First-principles data

According to r²SCAN with spin–orbit coupling, LaYCu2O2Se2 [P4mm] has a σa/τ (undoped, 900 K) of 0.00023 ×10¹⁸ per Ω m s and a conductivity-to-relaxation-time ratio (undoped, c direction, 900 K) of 8.4e-05 ×10¹⁸ per Ω m s.

According to r2SCAN meta-GGA, La5B4N9 [Pbcm] (at 300 K) has a phonon thermal conductivity of 2.0 W m-1 K-1, a κL (isotopically pure) of 2.0 W m-1 K-1, a κph with boundary scattering for 100 nm grains of 1.6 W m-1 K-1, a thermal diffusivity of the lattice of 0.94 mm²/s, a volumetric heat capacity at constant volume of 2.08 MJ/(m³ K) and a heat-capacity-weighted anharmonic linewidth (% of frequency) of 2.2.

At the r2SCAN meta-GGA level, LaCu4In8 intermetallic [I4/mmm] shows a distance between the nearest copper and indium atoms of 2.81 Å and a distance between the nearest lanthanum and indium atoms of 3.28 Å.

According to r²SCAN+rVV10, monoclinic Ga2O3 (100)/cubic GeTe (100) has an interface separation energy of 0.457 J/m², a minimum atom–atom distance between film and substrate of 3.16 Å and an interface dipole of 0.650 eV.

According to r2SCAN meta-GGA, CoPt5 [P4/mmm] has a V/N of 15 Å3/atom.

According to a dielectric-dependent hybrid with spin–orbit coupling, β-Al0.75In0.5Ga0.75O3/β-Al0.75Ga1.25O3 on β-Ga2O3(010) (remark: this method failed a lab check: barrier for holes) has a valence band discontinuity ΔEv (positive if higher in β-Al0.75In0.5Ga0.75O3) of 0.031 eV.

According to DFT (PBEsol), Sr2Ga3 intermetallic [Fdd2] has a V/N of 25 Å3/atom.

At the r²SCAN with HSE06 band edges level, a P monovacancy (V_{P}) in luzonite-type In0.25Ga0.75P shows a charge-state transition level (2-/-) referenced to the VBM of 1.58 eV, a charge-state transition level (2-/-) under the CBM of 0.47 eV, a charge-state transition level (3-/2-) referenced to the VBM of 1.69 eV and a charge-state transition level (3-/2-) under the CBM of 0.35 eV.

At the r²SCAN+rVV10 level, α-GeTe [R3m] shows a gravimetric heat capacity (T = 300 K) of 0.246 kJ/(kg K).

According to HSE06 hybrid DFT, needle-like strontium hafnium selenide has a calculated direct gap Eg^dir of 1.77 eV and a calculated band gap including spin-orbit coupling of 1.56 eV.

According to r2SCAN meta-GGA, Nb6FeIr intermetallic [Pm-3] has a largest local spin moment inside an integration sphere of 2.67 μ_B.

At the r²SCAN+rVV10 with HSE06 band edges level, cubic TaN (100) deposited on tetragonal HfO2 (101), lattice match 2 (remark: this method failed a lab check: a barrier's change between two metals on one substrate) shows a Schottky barrier height for electrons of 1.36 eV and a Schottky barrier height for holes of 4.94 eV.